r2SCAN meta-GGA gives EuTi(BO3)2 in R-3 a magnetization M of 0.70 μB/atom. DFT (PBEsol) predicts that Cd6MgMnS4Se4 in #10 has a magnetization M of 0.30 μB/atom.